First-principles data

Q: What does r2SCAN give for Na$_3$Bi$_2$NpS$_6$ [C2/m]?
A: The electron band mass is 0.85 m₀.

Task: estimate the AM05 result for In2PdNi [P4/mmm].
Answer: Debye temperature from elastic constants 261.1 K

Q: What does G0W0@HSE06 give for CuVAs$_2$S$_6$ [P1]?
A: The smallest direct QP gap between same-spin bands from one-shot GW on HSE06 is 1.75 eV, the spin splitting of the conduction band edge (HSE06+G0W0) is 0.00 eV, the QP energy gap E$_g$ from HSE06-based G0W0 is 1.73 eV and the valence band edge spin splitting (HSE06+G0W0) is 0.00 eV.

Q: What does r2SCAN+rVV10 give for C$_2$H$_8$N$_8$O$_6$Sr [C2/c]?
A: The average Bader charge of Sr is 1.71 e, the average Bader charge of C is 1.03 e, the average Bader charge of O is -1.07 e, the average Bader charge of N is -0.29 e and the average Bader charge of H is 0.62 e.

Task: estimate the r2SCAN result for BaCu$_2$O$_4$ [I4$_1$/a] (remark: doubtful).
Answer: hole effective mass m$_h$* harmonically averaged over directions 4.342 m₀

Task: estimate the r2SCAN+rVV10 result for Hf4SiTe5 [C2/m].
Answer: bandgap calculated with spin–orbit coupling (SOC) 0.00 eV

Q: What does r2SCAN give for Ca$_4$IrPt [C2/c]?
A: The number of electrons in occupied 5d states per Ir atom is 8.8, the occupied Ir 5d band centre relative to E$_F$ is -1.91 eV, the number of electrons in occupied 5d states per Pt atom is 9.6 and the occupied Pt 5d band centre relative to E$_F$ is -2.88 eV.

Task: estimate the HSE06 result for a (11-20)-oriented surface of CdZnTeSe [R3m] (top layer CdZnTeSe, then CdZnTeSe, from the bulk band edges).
Answer: surface ionization energy 5.8 eV

Q: What does r2SCAN+rVV10 give for an In(101) (I4/mmm)/PdCoO$_2$(0001) (R-3m) junction?
A: The work of separation is 3.75 J m-2, the shortest film–substrate distance is 2.51 angstrom and the work function of In minus that of PdCoO$_2$ is -0.540 eV.

Q: What does r2SCAN give for CaSeO4 [I41/a]?
A: The upper limit of the phonon spectrum is 930 cm-1, the highest LO phonon frequency at Γ is 930 cm-1, the centroid of the phonon DOS is 397 cm-1, the θ$_D$ (from mean phonon frequency) is 763 K, the largest phonon band gap is 326 cm-1 and the zero-point energy (ZPE) is 73.9 meV atom⁻¹.

Task: estimate the r2SCAN result for dilute-limit V incorporation in TaRu$_7$ [P-6m2].
Answer: V solution enthalpy -0.83 eV, solution energy of V referenced to its chemical potential at saturation 0.10 eV and V-induced volume change per dopant atom -4.5 Å³

Q: What does HSE06+BSE give for antifluorite Rb2Se [Fm-3m]?
A: The binding energy E$_b$ of the lowest-energy direct exciton is 0.610 eV and the lowest optically allowed excitonic transition energy is 2.379 eV.

Task: estimate the r2SCAN+rVV10 with HSE06 band edges result for a film of Mg$_2$SiO$_4$(010) (Pnma) on HgCdTe$_2$(100) (P-4m2) [zincblende (110)].
Answer: VBO (Mg$_2$SiO$_4$ relative to HgCdTe$_2$) -2.72 eV and CBO (Mg$_2$SiO$_4$ relative to HgCdTe$_2$) 3.62 eV

Task: estimate the PBEsol result for BaB$_2$PbO$_6$ [R-3].
Answer: average volume per atom 14 Å3/atom

Task: estimate the r2SCAN result for RaPdTeO$_6$ [P312].
Answer: m$_e$* (∥ ab) 1.5 m₀ and m$_e$* along c 6.6 m₀

Task: estimate the r2SCAN+rVV10 result for AgSbTeSe [Cm].
Answer: principal component of the electric field gradient at the silver site -3.98 ×10²¹ V/m², silver electric field gradient (EFG) asymmetry parameter 0.57, principal component of the electric field gradient at the antimony site -13.2 ×10²¹ V/m², absolute value of the nuclear quadrupole coupling constant of antimony 173 MHz and frequency of the uppermost Sb NQR line 51.8 MHz

Task: estimate the r2SCAN result for V$_5$Mo$_4$Zn [P4/mmm].
Answer: C11 349 GPa, C12 154 GPa, C13 127 GPa, C33 282 GPa, C44 46.9 GPa and C66 59.5 GPa

Q: What does r2SCAN give for HfZr3Ru4 [Pmmm]?
A: The real part ε$_1$ of the complex permittivity for 633 nm light is 5.3 and the imaginary part of the relative permittivity at 633 nm is 24.

Q: What does r2SCAN give for BiCdO$_3$ [R3]?
A: The m$_e$* (∥ ab) is 3.0 m₀ and the m$_e$* along c is 1.3 m₀.

Task: estimate the r2SCAN with spin–orbit coupling result for leiteite zinc metaarsenite.
Answer: hole-band spin splitting 0.00 meV, linear-in-k valence-band spin-splitting parameter 0.00 eV Å, conduction-band spin splitting 0.00 meV and CB spin-splitting coefficient α 0.00 eV Å

Task: estimate the r2SCAN result for Ru$_2$ZnGa$_2$ [P4/mbm].
Answer: real part ε$_1$ of the complex permittivity for 633 nm light 0.97 and imaginary part of the relative permittivity at 633 nm 18

Q: What does r2SCAN with HSE06 band edges give for V$_{\mathrm{Li}}$ in beta-trilithium phosphate (site 2a at 0 0.16 0, in the growth that favours it most) (remark: further charges may be stable)?
A: The formation energy E$_f$ of the defect with charge +1 for a Fermi level at the top of the valence band is 2.24 eV, the formation energy E$_f$ of the defect with charge 0 for a Fermi level at the top of the valence band is 1.39 eV and the formation energy E$_f$ of the defect with charge -1 for a Fermi level at the top of the valence band is 3.52 eV.

Task: estimate the r2SCAN result for Sc$_5$RhZn$_4$ [P4/mmm].
Answer: unscreened Drude plasma energy 4.69 eV, lowest unscreened intraband plasma energy over electric-field directions 4.26 eV, lowest volume plasmon energy E$_p$ 13.15 eV, localized surface plasmon resonance quality factor −ε$_1$/ε$_2$ at 633 nm 0.04, α$_s$ (opaque sample) 47 % and T$_{lum}$ (film thickness 10 nm) 33 %

Task: estimate the r2SCAN result for Y$_2$RhPtGa$_4$ [Amm2].
Answer: ε$_2$^inter(0.5 eV) 37, ε$_2$^inter(0.75 eV) 28, ε$_2$^inter(1 eV) 21, ε$_2$^inter(1.25 eV) 16, ε$_2$^inter(1.5 eV) 20 and ε$_2$^inter(2 eV) 20

Q: What does an optimally tuned hybrid (PBE-based) give for RbAlTiO4 [P63]?
A: The tuned short-range Fock exchange fraction α is 29.5 % and the mean-square spread of the Wannier orbital chosen for optimal tuning is 1.21 Å².

Task: estimate the r2SCAN+U result for Mn$_{12}$O$_{17}$F$_7$ [P1].
Answer: formation energy from the elements -2.1 eV/atom

Q: What does r2SCAN+rVV10 give for Cs$_8$In$_2$O$_7$ [P2$_1$/c]?
A: The electron DOS mass m$_{de}$ is 0.38 m₀, the conduction-band effective DOS at 300 K is 5.9e+18 cm^-3, the energy separation to the next conduction band is 0.40 eV, the hole eff. mass is 9.7 m₀, the density-of-states mass m$_d$* for holes is 10 m₀ and the effective density of states at the valence band edge at 300 K is 8.5e+20 cm^-3.

Q: What does r2SCAN give for Zr$_3$Ni$_3$PdAs$_4$ [Pm]?
A: The ρλ along the worst axis is 164 ×10⁻¹⁶ Ω m².

Q: What does r2SCAN+D3(BJ)-ATM give for RaTiO$_3$ [Pm-3m] (remark: doubtful)?
A: The electron band mass is 0.68 m₀.

Task: estimate the r2SCAN result for VNiRhZn [P4mm].
Answer: T$_{Curie}$ 424 K, T$_{MFA}$ 603 K, Curie–Weiss temperature 603 K and bandwidth of spin-wave excitations 248 meV

Task: estimate the r2SCAN result for Eu$_4$Ir [I4$_1$/amd].
Answer: C11 55.0 GPa, C12 15.0 GPa, C13 17.0 GPa, C33 32.2 GPa, C44 15.2 GPa and C66 13.1 GPa

Q: What does r2SCAN give for La$_2$Rh$_2$Al$_3$ [C2/m]?
A: The ε$_2$^inter(0.5 eV) is 59, the ε$_2$^inter(0.75 eV) is 50, the ε$_2$^inter(1 eV) is 36, the ε$_2$^inter(1.25 eV) is 26, the ε$_2$^inter(1.5 eV) is 23 and the ε$_2$^inter(2 eV) is 16.